Calculated properties

r2SCAN run on LaCuAu11 [C2/m, No. 12] finished: maximum ρλ over the transport axes = 22.8 ×10⁻¹⁶ Ω m²